First-principles data

With r²SCAN, we obtain for HfMnB4 [Cmmm] a theoretical band gap with spin-orbit coupling of 0.00 eV.

Calculations on InBa2O [Cmcm, no. 63] with HSE yield a theoretical band gap with spin-orbit coupling of 0.00 eV.

Calculations on YbP5 [P21, no. 4] with r²SCAN yield a theoretical band gap with spin-orbit coupling of 0.00 eV.

With r²SCAN, we obtain for Ga8Zn2Pt [C2/m, no. 12] a theoretical band gap with spin-orbit coupling of 0.00 eV.

Calculations on Ir5Ag3S9 [C2/m, no. 12] with HSE yield a theoretical band gap with spin-orbit coupling of 0.63 eV, a density of 8.18 g/cm³ and an energy above competing phases of 80 meV/atom.

Calculations on Hg3Li5 [Cmmm, no. 65] with r²SCAN yield a theoretical band gap with spin-orbit coupling of 0.00 eV.

With r²SCAN, we obtain for Zn2IrLa2 [C2/m, no. 12] a theoretical band gap with spin-orbit coupling of 0.00 eV.

Calculations on Mo6VTa [P4/mmm, no. 123] with r²SCAN yield a theoretical band gap with spin-orbit coupling of 0.00 eV.

With r²SCAN+rVV10, we obtain for Cr2NiTe6 [P-31m, no. 162] a theoretical band gap with spin-orbit coupling of 0.00 eV.

With r²SCAN, we obtain for Y5PtGa2 [I4/mcm] a theoretical band gap with spin-orbit coupling of 0.00 eV.

With r²SCAN, we obtain for PtCaP2 [P2/m, no. 10] a theoretical band gap with spin-orbit coupling of 0.00 eV.

With r²SCAN, we obtain for Pt14IrMn [Amm2, no. 38] a theoretical band gap with spin-orbit coupling of 0.00 eV.